Simulation summary

## Mg3BeS4 in I-42m, temperature: 300
HSE06 results
κ<sub>ph</sub> at 300 K along the most thermally conductive direction, from the BTE at the HSE06 level: 24.39 W/mK
average isotopically pure lattice thermal conductivity at 300 K (BTE, HSE06): 24.50 W/mK
4-phonon scattering normalised by total scattering for heat-transporting modes at 300 K (phonon Boltzmann equation, HSE06 hybrid DFT): 7.6 %
Λ at κ<sub>cum</sub>/κ<sub>L</sub> = 0.5 (HSE06 phonon BTE, 300 K): 87.5 nm
BTE-calculated a-axis lattice thermal conductivity κ<sub>L</sub> at T = 300 K at the HSE06 level: 24.39 W/mK
BTE-calculated LTC along the b axis at 300 K using HSE06: 24.39 W/mK

## Zn<sub>2</sub>In<sub>2</sub>S<sub>2</sub>Se<sub>3</sub> in P-3m1, no. 164
r2SCAN+D3(BJ) results
enthalpy of formation: -0.69 eV atom⁻¹

## Sc<sub>3</sub>Pd<sub>2</sub>Mg<sub>3</sub>Si in P-62m, no. 189
LDA results
enthalpy of formation: -0.54 eV atom⁻¹

## BiP in C2/m
r2SCAN+rVV10 results
average volume of bismuth atoms by Bader partitioning: 31.9 Å3
average volume of phosphorus atoms by Bader partitioning: 22.3 Å3